Computed values

| compound | space group | functional | remark | result |
|---|---|---|---|---|
| Nb4NiB | P4/mcc, no. 124 | r2SCAN | - | unit cell volume (Z = 2) 175.6 Å³ |
| YAlO3 | P3m1, no. 156 | r2SCAN | - | cell volume (5 atoms) 60.98 Å³ |
| Al | Pm-3n, no. 223 | EAM (force field) | - | unit cell volume (8 atoms) 129.9 Å³; volume per atom 16.23 Å³ |
| Mg2Sb | F-43m, no. 216 | r2SCAN | - | unit cell volume 313.8 Å³; number of atoms in the cell 12 |
| Rb2LiScF6 | Fm-3m, no. 225 | LDA | - | unit-cell volume 532.0 Å³; number of formula units Z 4 |
| Ti2VW | Fm-3m, no. 225 | LDA | doubtful | unit-cell volume 234.9 Å³; number of formula units Z 4; volume per atom 14.68 Å³ |
| ZrMoP | P-62m | r2SCAN | - | unit-cell volume 143.6 Å³; number of formula units Z 3 |
| SiSe2 | I-42d, no. 122 | r²SCAN+D3(BJ) | - | cell volume V (Z = 4) 304.7 Å³; volume per atom 25.39 Å³ |
| EuB6 | Pm-3m | r2SCAN | - | unit cell volume 71.61 Å³; number of formula units Z 1 |
| Ga3Al2N3As2 | R3m, no. 160 | PET-OMAD-S (machine-learned potential) | - | unit cell volume (hexagonal axes, 30 atoms) 451.7 Å³; volume per atom 15.06 Å³ |
| Rb2YTe2F | Cmmm, no. 65 | PBE | - | conventional cell volume (Z = 2) 411.0 Å³ |
| Mo4P3Te2 | P63/mmc | r²SCAN+D4 | - | cell volume (Z = 2) 318.8 Å³ |
| CuIn4AlTe8 | P-42m, no. 111 | HSE06 | - | volume of the unit cell 481.4 Å³; number of formula units Z 1 |
| Sr3AlO | Pm-3m, no. 221 | HSE06 | - | volume of the unit cell 138.6 Å³; number of atoms in the cell 5 |
| NbWMoC3 | Amm2, no. 38 | MS-B86bl | - | unit cell volume 128.9 Å³; number of formula units Z 2; volume per atom 10.74 Å³ |
| Ba2Pd4AgIn3 | P-4m2, no. 115 | r2SCAN | - | unit cell volume 243.4 Å³; number of formula units Z 1 |
| SiBCP | R3m, no. 160 | r2SCAN | - | volume of the conventional unit cell (hexagonal axes, Z = 3) 135.0 Å³; volume per atom 11.25 Å³ |
| HfGeTe3 | Pnma, no. 62 | r2SCAN | - | conventional cell volume (Z = 4) 669.6 Å³ |
| FeIr3Al2 | P-3m1, no. 164 | r2SCAN | - | cell volume (Z = 1) 80.88 Å³ |
| Cd4Se3S | P-43m, no. 215 | PET-MAD-S 1.6 (machine-learned potential) | - | cell volume V 223.4 Å³; number of formula units Z 1; volume per atom 27.92 Å³ |
| rock-salt GeSe | Fm-3m | MACE-MPA-0 (machine-learned potential) | - | unit cell volume 181.5 Å³; number of formula units Z 4 |
| Ga5P4As | Imm2, no. 44 | MACE-MPA-0 (machine-learned potential) | - | volume of the conventional unit cell 427.8 Å³; number of formula units Z 2 |
| Al7P5As2 | R3m, no. 160 | r2SCAN | - | cell volume V (hexagonal axes) 890.2 Å³; number of atoms in the cell 42 |
| Rh2SiAs | Pmc21, no. 26 | MACE-MPA-0 (machine-learned potential) | - | cell volume (8 atoms) 120.5 Å³ |
| VWSe2Te2 | P3m1 | rVV10 | - | cell volume V 143.0 Å³; number of atoms in the cell 6 |
| Nb2CAs MAX phase | P63/mmc, no. 194 | r²SCAN+rVV10 | - | conventional cell volume (Z = 2) 114.2 Å³ |
| Ba2NiSeO6 | R-3m, no. 166 | r²SCAN+U | - | unit cell volume (hexagonal axes, Z = 6) 797.4 Å³ |
| Pb2SeTe | R-3m, no. 166 | PET-OMat-S (machine-learned potential) | - | conventional cell volume (hexagonal axes) 391.5 Å³; number of formula units Z 3 |
| SmNi4P2 | Pnnm, no. 58 | LDA | - | unit cell volume 528.8 Å³; number of formula units Z 6 |
| EuNb2V2 | P21/c, no. 14 | r2SCAN | - | unit cell volume 1704 Å³; number of atoms in the cell 80 |
| AgSeO4 | P-1, no. 2 | MACE-MPA-0 (machine-learned potential) | - | cell volume 202.5 Å³; number of atoms in the cell 12 |
| TiNiGa | P-62m, no. 189 | LDA | - | conventional cell volume (9 atoms) 117.4 Å³ |